Computed values

Task: estimate the PET-MAD-S 1.6 (machine-learned potential) result for CuAgCrO4 (I-4, tetragonal).
Answer: cell volume (14 atoms) 208.1 Å³

Task: estimate the r2SCAN+rVV10 result for Sr2Mg2As3 (C2/m, monoclinic).
Answer: cell volume (28 atoms) 720.2 Å³ and volume per atom 25.72 Å³

Q: What does MACE-MPA-0 (machine-learned potential) give for NbNiCu (I4mm)?
A: The cell volume (Z = 2) is 82.03 Å³.

Task: estimate the rMS-RPBEl result for CdSc4Ir2 (R-3m, rhombohedral).
Answer: cell volume (hexagonal axes, 21 atoms) 421.8 Å³

Q: What does GGA-PBEsol give for La2GaAl2As (Imm2, orthorhombic)?
A: The cell volume (12 atoms) is 276.3 Å³.

Task: estimate the GGA-PBEsol result for CdHg3S2Te2 (R3m, rhombohedral).
Answer: cell volume (hexagonal axes) 715.0 Å³ and number of formula units Z 3

Task: estimate the GGA-PBEsol result for Na3TaSe4 (I-42m, tetragonal).
Answer: cell volume (Z = 2) 509.2 Å³

Q: What does r²SCAN give for Ca2RuSi2 (Immm)?
A: The cell volume is 200.9 Å³, the number of atoms in the cell is 10 and the volume per atom is 20.09 Å³.

Task: estimate the r2SCAN+rVV10 result for KYMnSe3 (Cmcm, orthorhombic).
Answer: cell volume (24 atoms) 655.0 Å³

Q: What does GGA-PBE give for NdAgAs2 (P4/nmm, tetragonal)?
A: The cell volume (Z = 2) is 175.3 Å³.

Q: What does GGA-PBEsol give for Cu6AlBi (P-6m2, hexagonal)?
A: The cell volume (8 atoms) is 110.0 Å³.

Task: estimate the LDA result for CoNi3Si8 (C2/m).
Answer: cell volume (Z = 2) 298.6 Å³ and volume per atom 12.44 Å³

Q: What does r²SCAN give for ordered Sn0.25Si0.75 (Cmmm, orthorhombic)?
A: The cell volume is 3638 Å³, the number of atoms in the cell is 160 and the volume per atom is 22.74 Å³.

Q: What does HSE06 give for BaSrAl4 (F-43m)?
A: The cell volume is 591.4 Å³ and the number of formula units Z is 4.

Q: What does EAM (force field) give for NiFe (P2/m, monoclinic)?
A: The cell volume is 90.32 Å³ and the number of formula units Z is 4.

Task: estimate the GGA-PBEsol result for Cd2Ge2AsP2Sb (C2).
Answer: cell volume 397.2 Å³ and number of formula units Z 2

Q: What does AM05 give for Y3Te2Se (P-3m1, trigonal)?
A: The cell volume is 158.6 Å³ and the number of atoms in the cell is 6.

Task: estimate the GGA-PBEsol result for Lu2Pt2In (P4/mbm, tetragonal).
Answer: cell volume (10 atoms) 203.7 Å³ and volume per atom 20.37 Å³

Q: What does PBE+D3(BJ) give for MgNSe3 (R-3)?
A: The cell volume (hexagonal axes, Z = 6) is 591.7 Å³.

Task: estimate the GGA-PBE result for RuV3O6 (R3m, rhombohedral).
Answer: cell volume (hexagonal axes) 613.9 Å³ and number of atoms in the cell 30

Task: estimate the GGA-PBEsol result for GaLuO3 (P6_3/mmc, hexagonal).
Answer: cell volume (10 atoms) 128.5 Å³

Task: estimate the r2SCAN+U result for NaCuMnGeO4 (Pc).
Answer: cell volume 208.3 Å³, number of formula units Z 2 and volume per atom 13.02 Å³

Task: estimate the GGA-PBE result for SrPbTi2O6 (Pmm2, orthorhombic).
Answer: cell volume 138.5 Å³ and number of formula units Z 1

Q: What does r2SCAN+rVV10 give for Cs3LaBi2Te6 (C2/m, monoclinic)?
A: The cell volume is 991.4 Å³ and the number of formula units Z is 2.

Task: estimate the optB86b-vdW result for β-GaS (P6_3/mmc, hexagonal).
Answer: cell volume (Z = 4) 175.0 Å³

Q: What does r²SCAN give for Tl6SeI4 (P4/mnc, tetragonal)?
A: The cell volume is 859.1 Å³ and the number of atoms in the cell is 22.

Q: What does r²SCAN give for Mg2HfIn (C2/m)?
A: The cell volume is 168.1 Å³ and the number of atoms in the cell is 8.

Task: estimate the LDA result for AuInS2 (P-4m2, tetragonal).
Answer: cell volume 91.73 Å³ and number of atoms in the cell 4

Q: What does PET-MAD-S 1.6 (machine-learned potential) give for K2AcBiS4 (P2/m, monoclinic)?
A: The cell volume is 232.8 Å³ and the number of atoms in the cell is 8.

Q: What does r²SCAN give for PbSeO3 (P21/m)?
A: The cell volume is 159.8 Å³ and the number of atoms in the cell is 10.

Task: estimate the BEEF-vdW result for Cs3Rb2CuBiSb (R3m, rhombohedral).
Answer: cell volume (hexagonal axes, Z = 3) 1127 Å³

Q: What does GGA-PBEsol give for AlB2-type TiB2 (P6/mmm, hexagonal)?
A: The cell volume (Z = 1) is 25.15 Å³ and the volume per atom is 8.382 Å³.